Calculated properties

BS2F3 (C2/c) by r2SCAN+rVV10 => magnitude of CQ(S) 44.7 MHz, highest zero-field quadrupole resonance frequency of the S nuclei 23.4 MHz
Pb7Se3Te4 (R-3m), R-3m ordering, 43% unlike pairs by TASK => theoretical lowest direct band-gap energy E_dir 1.613 eV
RbAuSe (Cmcm), interstitial H by DD-RSH-CAM (remark: further charges may be stable) => transition level (1+/1-) above Ev 1.82 eV, transition level (1+/1-) below Ec 1.66 eV
Ca2VO3 (Immm), absolute temperature 300 K by r2SCAN+U => cubic anharmonic force as a percentage of the harmonic force at classical thermal displacements 15, percentage contribution of four-phonon processes to the scattering of heat-carrying phonons 9, 100 × κC/(κP + κC) 1
Ba2YMn2F11 (P32) by HSE06 => magnitude of the largest Mn magnetic moment within atomic spheres 4.19 μ_B
YLuNb2O8 (C2) by LDA => harmonic mean of the directional hole effective masses 1.803 m_e
InMo3Se3 (P63/m), neutral V_Se, Se-rich chemical potentials by r2SCAN+rVV10 (remark: ends as In on Se's site beside a vacancy of In) => unrelaxed defect formation energy 3.42 eV
SnNbF7 (P21/m), free holes by HSE06+SOC => Seebeck coefficient (1e+18 cm⁻³ doping, 300 K) 746 μV K⁻¹, Seebeck coefficient (1e+19 cm⁻³ doping, 300 K) 548 μV K⁻¹, Seebeck coefficient (1e+20 cm⁻³ doping, 300 K) 350 μV K⁻¹, Seebeck coefficient (1e+21 cm⁻³ doping, 300 K) 155 μV K⁻¹
AgMg2InTe4 (I-42m), Ag on Mg's site by HSE06 (remark: further charges may be stable) => acceptor ionization energy (0/1-) 0.41 eV, acceptor level (0/1-) below Ec 1.65 eV
monoclinic ZrO2, (Cl_O + N_O) complex by HSE06 (remark: Cl_O–N_O(+6) may not be converged) => spin magnetic moment in the +6 charge state 0 μ_B
anticotunnite Na2S by r²SCAN => electron polaron coupling constant α 2.03, electron polaron stabilization energy 66 meV, polaron mass for electrons 0.42 m_e, dimensionless Fröhlich hole–phonon coupling constant 4.77, hole-polaron binding energy Eb 163 meV, average energy of the polar longitudinal-optic modes 32 meV
Mo2As2P (Imm2), Imm2 ordering, 10% unlike pairs by LDA => theoretical bandgap energy 0.00 eV
Mg4CdTe5 (P3m1) by r2SCAN and r2SCAN+rVV10 (remark: signs depend on the cell's orientation) => r33 1.45 pm/V, r13 -1.15 pm/V, r51 -1.05 pm/V, r22 1.04 pm/V
Ti6RhSe2 (P-62m) by r²SCAN => average QTAIM atomic volume of Ti 12.3 Å^3, average QTAIM atomic volume of Rh 24.8 Å^3, average QTAIM atomic volume of Se 23.0 Å^3
Zr4O2SbS (P-6m2) by v2-sregTM => density of states within about 0.2 eV of the Fermi energy 0.501 states/eV per atom
Pt2SnS6 (C2/m), H_i by r2SCAN+rVV10 with HSE06 band edges => donor level (1+/0) above Ev 1.24 eV, donor ionization energy (1+/0) 0.69 eV, acceptor ionization energy (0/1-) 1.33 eV, acceptor level (0/1-) below Ec 0.59 eV
SrCaCr2O8 (I-4m2) by r²SCAN => convex hull distance ΔE_hull 16 meV atom⁻¹, cohesive energy Ec 5.32 eV per atom, theoretical density 3.42 g/cc
Ca2Cu2Si3 (Cmcm) by r²SCAN => worst-axis ρ0λ 32.1 ×10⁻¹⁶ Ω m²
ZrPtAg (I4mm) by r²SCAN => intensity reflection coefficient at 450 nm 37 %, intensity reflection coefficient at 550 nm 48 %, intensity reflection coefficient at 633 nm 48 %, intensity reflection coefficient at 650 nm 48 %
SrZrSO6 (P312) by PET-OMat-S (machine-learned potential) => C44 34.09 GPa, νH 0.303, polycrystalline longitudinal sound velocity 6.212 km s⁻¹, transverse elastic wave velocity in the polycrystal 3.304 km s⁻¹, Debye temperature ΘD from the average sound velocity 462.0 K
SrCa2Pt8Pd (C2/m), neutral Pd_Pt (7-fold site), relative to the pure elements, supercell of 36 atoms by PBEsol => defect formation energy 0.29 eV
Cs2NaIrF6 (Fm-3m) by r2SCAN shifted to the HSE06 gap => n(0) 1.59, ε_inf 2.52, index of refraction at 589 nm 1.60, V-number 76, direct absorption onset at α = 1 μm⁻¹ 4.88 eV, theoretical optical absorption onset relative to Eg 0.42 eV
ZnLaNi2As2 (P-3m1), cell parameters taken from MgLaNi2As2 by r²SCAN => ⟨dNN⟩ 2.587 Å, average nearest-neighbor distance at the 12-coordinate Zn site 2.703 Å
Y12MgCu6 (Im-3) by r²SCAN => unscreened intraband plasma energy 1.33 eV, position of the lowest plasmon resonance 12.07 eV, plasmonic FOM (−Re ε/Im ε) at 633 nm 0.27, solar absorptance αs (opaque) 40 %, visible light transmittance of a 10 nm film 31 %, mean interband ε″ (800–2500 nm) 47